| Compound | Symmetry | Theory | Result |
|---|---|---|---|
| HfMnF$_6$ | Fm-3m | TPSS | conventional cell volume 558.2 Å³; number of atoms in the cell 32 |
| cubic perovskite SnPbO$_3$ | - | LAK | unit-cell volume (5 atoms) 68.83 Å³ |